Simulation summary

r²SCAN run on Y6PN2S3 (space group C2/m) finished: CIE L* = 46, CIELAB a* = 32, CIE b* = 1, chroma C* = 32
r²SCAN run on SrIrPdSn2 (space group P4/nmm) finished: compression modulus = 95 GPa
LDA run on MnBPb (space group P2_1/m), spins up-down-up-down finished: theoretical band gap = 0.0 eV
r2SCAN+rVV10 run on C13H11FeNO (space group P-1) finished: electron effective mass at 4° from the b axis = 3.5 m_e, effective mass of conduction electrons along a direction inclined 31° to the reciprocal lattice vector a* = 30 m_e, electron mass 12° off the [10−1] direction = 45 m_e
r2SCAN+rVV10 run on melt-quenched amorphous Zn–In–O (32 at.% Zn, 14.4 at.% In and 53.6 at.% O) (remark: a learned potential made the glass) finished: ⟨Z*⟩ of In = 3.16 e, ⟨Z*⟩ of O = -2.11 e, ⟨Z*⟩ of Zn = 2.11 e
MVS run on ordered Zr0.5Ti0.5Se2 (space group P2/m), +3% biaxial strain in the (100) plane, other dimensions held finished: theoretical minimum direct band gap = 0.347 eV
r2SCAN+rVV10 with HSE06 band edges run on Ta2O5(111) (C2/c)/LuNbO4(010) (C2/c) heterojunction finished: valence band offset Ev(Ta2O5) − Ev(LuNbO4) = 1.08 eV, conduction band offset Ec(Ta2O5) − Ec(LuNbO4) = 0.56 eV
LDA run on RuPd7 (space group Fm-3m), substitutional Ni on the Ru site (Ni_Ru), 1 in 4 (remark: doubtful: it includes the strain energy of another functional's geometry) finished: substitution energy = -0.6 eV
r2SCAN+rVV10 run on AgIn5Te4Se4 (space group P-42m) finished: formation energy = -0.5 eV atom⁻¹
r²SCAN run on La11In6Ge4 (space group I4/mmm) finished: shortest La–Ge distance = 2.98 Å, dNN(In–In) = 3.08 Å, shortest La–In distance = 3.30 Å
r²SCAN run on TbRu2Ge2 (space group I4/mmm) finished: Drude plasma frequency = 4.44 eV, RMS Fermi velocity = 5.65 ×10⁵ m/s, λ × ρ0 = 14.9 ×10⁻¹⁶ Ω m², minimum plasma energy ħω_p = 3.81 eV, highest plasma frequency ωp in any direction = 5.49 eV, resistivity–mean free path product along the best axis = 10.3 ×10⁻¹⁶ Ω m²
PET-MAD-S 1.6 (machine-learned potential) run on Sc2InAl2N5 (space group R-3m) finished: lowest optical phonon frequency at Γ (imaginary shown as negative) = 105.9 cm^-1, lattice thermal conductivity at 300 K, averaged over x, y and z = 10.43 W m⁻¹ K⁻¹, lattice contribution to the thermal conductivity normal to the c axis at 300 K = 11.28 W m⁻¹ K⁻¹, lattice thermal conductivity κL along c at 300 K = 8.715 W m⁻¹ K⁻¹, average lattice thermal conductivity of the isotopically pure crystal at 300 K = 10.43 W m⁻¹ K⁻¹
r²SCAN run on NiCu3 (space group P-6m2) finished: DOS(EF) = 0.45 per eV per atom
r²SCAN run on Li2AuCd2 (space group C2/m) finished: imaginary dielectric function ε2 (interband only) at 3 eV = 3.0, imaginary dielectric function ε2 (interband only) at 5 eV = 3.7
PBEsol run on Pb3S2Se (space group I4/mmm), at 1 GPa finished: lowest optical phonon frequency at Γ (imaginary shown as negative) = 31.49 cm^-1
PBEsol run on LaCuGa2Al (space group Imm2) finished: lowest optical phonon frequency at Γ (imaginary shown as negative) = 86.62 cm^-1, e-ph coupling constant = 0.283, conduction-electron mean free path at 300 K = 12.88 nm